DFT results

BaAgSeF [#129], +1% uniaxial strain along [100] / PET-OMAD-S+D3(BJ) (machine-learned potential) / lowest optical phonon at the zone centre (negative if imaginary): 57.69 cm⁻¹
In3Ga2AlAs6 [P-4m2] / DFT (r2SCAN) / lowest optical phonon at the zone centre (negative if imaginary): 44.74 cm⁻¹ / mean lattice thermal conductivity at 300 K: 18.46 W/(m K) / lattice thermal conductivity across the c axis at 300 K: 20.85 W/(m K) / lattice thermal conductivity along the c axis at 300 K: 13.66 W/(m K) / mean lattice thermal conductivity at 300 K with a single isotope of each element: 18.53 W/(m K)
As3PSe6 [Pm], on the lattice of As3PTe6 / rVV10 / lowest optical phonon at the zone centre (negative if imaginary): -104.4 cm⁻¹
InAlB2P4 [#25] / DFT (PBEsol) / lowest optical phonon at the zone centre (negative if imaginary): 80.49 cm⁻¹ / mean lattice thermal conductivity at 300 K: 31.12 W/(m K) / mean lattice thermal conductivity at 300 K with a single isotope of each element: 31.54 W/(m K)
BaNi2Ti2O7 [#139] / hybrid DFT (HSE06) (remark: not the ground state) / lowest optical phonon at the zone centre (negative if imaginary): -275.1 cm⁻¹
Co2Ni2Cu [#164] / EAM (force field) / lowest optical phonon at the zone centre (negative if imaginary): 78.05 cm⁻¹
CoNi5 [#189] / DFT (r2SCAN) / lowest optical phonon at the zone centre (negative if imaginary): 137.3 cm⁻¹
zircon-type yttrium vanadate, +4.5% shear strain between [001] and [100] / DFT (PBEsol) / lowest optical phonon at the zone centre (negative if imaginary): 87.95 cm⁻¹
Sc2HfSe4 [#65] / PET-OMat-S (machine-learned potential) / lowest optical phonon at the zone centre (negative if imaginary): 74.46 cm⁻¹
NiSi2 [Fm-3m], +3.6% biaxial strain in the (111) plane, other dimensions held / hybrid DFT (HSE06) / lowest optical phonon at the zone centre (negative if imaginary): 255.8 cm⁻¹
Ta3WCN3 [#6] / PET-OMAD-S (machine-learned potential) / lowest optical phonon at the zone centre (negative if imaginary): 144.6 cm⁻¹
FrLuSe2 [P63/mmc] / PET-MAD-S 1.6 (machine-learned potential) / lowest optical phonon at the zone centre (negative if imaginary): 22.27 cm⁻¹
Ta4GaC2P [P-6m2] / HSEsol / lowest optical phonon at the zone centre (negative if imaginary): 84.19 cm⁻¹
BiGaSO6 [#149] / PET-OMat-S (machine-learned potential) / lowest optical phonon at the zone centre (negative if imaginary): 84.59 cm⁻¹
Ba2InO3Br [#129], +2% biaxial strain in the (001) plane, other dimensions held / DFT (PBEsol) / lowest optical phonon at the zone centre (negative if imaginary): 30.37 cm⁻¹ / mean electronic relative permittivity: 4.432 / long-wavelength refractive index (mean over directions): 2.105
Au4Co3 [I4/mmm] / DFT (PBEsol) / lowest optical phonon at the zone centre (negative if imaginary): 39.05 cm⁻¹
Ag3Sb [#59], +2.25% biaxial strain in the (010) plane / vdW-DF-cx / lowest optical phonon at the zone centre (negative if imaginary): 46.95 cm⁻¹
InAl4P5 [#160], at 3 GPa / DFT (r2SCAN) / lowest optical phonon at the zone centre (negative if imaginary): 52.92 cm⁻¹
BAl3P3As [P3m1] / PBEsol+D3(BJ) / lowest optical phonon at the zone centre (negative if imaginary): 62.48 cm⁻¹
MgBiO3 [#148], +2% biaxial strain in the (10-10) plane, other dimensions held / hybrid DFT (HSE06) / lowest optical phonon at the zone centre (negative if imaginary): 94.15 cm⁻¹
Ca2BiInS5 [Cmc21] / DFT (PBEsol) / lowest optical phonon at the zone centre (negative if imaginary): 41.37 cm⁻¹ / mean electronic relative permittivity: 8.466 / long-wavelength refractive index (mean over directions): 2.910
CaLaGa4 [#44] / PET-OMat-S (machine-learned potential) (remark: doubtful: it relaxed to a cell whose proportions differ from the given one's by over 8%) / lowest optical phonon at the zone centre (negative if imaginary): 79.57 cm⁻¹
L12 FePd3 / HSEsol / lowest optical phonon at the zone centre (negative if imaginary): 139.1 cm⁻¹
Hf2TiZr6Ag3 [Cmmm], -1.5% biaxial strain in the (001) plane / DFT (PBEsol) / lowest optical phonon at the zone centre (negative if imaginary): 83.92 cm⁻¹
In3AlS6 [Cm], +2.4% shear strain between [100] and [010] / r2SCAN+D3(BJ) (remark: doubtful: the cells may differ in a second way, such as a distortion that only some of them made, so their differences needn't come from the stated change) / lowest optical phonon at the zone centre (negative if imaginary): 20.86 cm⁻¹
MgCd3O4 [#215], -1.5% uniaxial strain along [110] / HSE12 / lowest optical phonon at the zone centre (negative if imaginary): 86.94 cm⁻¹
PtZnIn [#216] / DFT-LDA / lowest optical phonon at the zone centre (negative if imaginary): 140.7 cm⁻¹
MgZnHg2S4 [#121], on the lattice of MgCdHg2S4 / DFT (PBEsol) / lowest optical phonon at the zone centre (negative if imaginary): 35.34 cm⁻¹
MoNb2Al9 [Fmmm] / PET-MAD-S 1.6 (machine-learned potential) / lowest optical phonon at the zone centre (negative if imaginary): 95.26 cm⁻¹
TlCdRhCl6 [#149] / DFT (PBEsol) / lowest optical phonon at the zone centre (negative if imaginary): 28.55 cm⁻¹
zinc monoxide (ZnO) [#160], +4.5% uniaxial strain along [0001], other dimensions held / DFT (PBEsol) / lowest optical phonon at the zone centre (negative if imaginary): 81.32 cm⁻¹
RhPtPd4 [#12] / DFT (PBEsol) / lowest optical phonon at the zone centre (negative if imaginary): 63.87 cm⁻¹